Calculated properties

## YInPt2O7 (Imma)
SevenNet-l3i5 (machine-learned potential) results
volume of the unit cell (Z = 4): 533.0 Å³

## TiSn3Se8 (P-3m1)
MACE-MPA-0+D3(BJ) (machine-learned potential) results
unit cell volume: 297.4 Å³
number of formula units Z: 1

## SrAs2O6 (P-31m)
hybrid DFT (HSE06) results
cell volume V: 111.6 Å³
number of formula units Z: 1

## Sr4Pd3P (Pmm2)
DFT (r2SCAN) results
conventional cell volume: 218.8 Å³
number of formula units Z: 1
volume per atom: 27.35 Å³

## ScZrRuFe (F-43m)
DFT-PBEsol results
volume of the conventional unit cell (Z = 4): 250.2 Å³

## CaMgTeSO8 (P3m1)
MACE-MPA-0+D3(BJ) (machine-learned potential) results
volume of the unit cell (Z = 1): 170.6 Å³
volume per atom: 14.22 Å³

## W2Fe3As (P6_3/mmc)
DFT (r2SCAN) results
remark: doubtful
unit-cell volume: 157.3 Å³
number of formula units Z: 2

## In3RhGa2 (Immm)
MACE-MPA-0 (machine-learned potential) results
unit cell volume (12 atoms): 249.7 Å³
volume per atom: 20.81 Å³

## Ni6GaSi (P4/mmm)
DFT (r2SCAN) results
volume of the unit cell: 85.76 Å³
number of atoms in the cell: 8

## K2ReF7 (C2/c)
DFT (r2SCAN) results
conventional cell volume (Z = 4): 613.2 Å³

## ScMn2Ge2 (I4/mmm)
DFT (r2SCAN) results
unit cell volume: 166.3 Å³
number of atoms in the cell: 10

## Ba2MgSn6 (P-3m1)
r²SCAN+D3(BJ)-ATM results
cell volume V: 268.7 Å³
number of atoms in the cell: 9

## Zr3W3N (Fd-3m)
DFT (r2SCAN) results
volume of the unit cell (112 atoms): 1898 Å³

## ZnIn3SbTe4 (P1)
DFT-PBEsol results
unit cell volume: 299.6 Å³
number of formula units Z: 1

## Nb10Sn7 (P-31m)
TM results
cell volume V: 328.7 Å³
number of atoms in the cell: 17

## CoV2O4 (I4_1/amd)
r²SCAN+U+rVV10 results
volume of the conventional unit cell: 296.8 Å³
number of atoms in the cell: 28